DFT results

compound	symmetry	theory	electrons per atom (filled shells, Mn 3d)	band centre from the Fermi level (filled shells, Mn 3d) [eV]	electrons per atom (filled shells, Ni 3d)	band centre from the Fermi level (filled shells, Ni 3d) [eV]
cubic Mn3 Ni1	Fm-3m, cubic	DFT-r2SCAN	5.6	-3.41	8.8	-2.42